Calculated properties

formula, space group, method, result
Sc4As3Te, P63/mmc, DFT (r2SCAN), "optical dielectric constant (real part, 633 nm) 9.6; ε_2 at 633 nm 8.9"
FeV2O6, C2/c, r2SCAN+U, lowest optical phonon frequency ω_opt(Γ) 66 cm⁻¹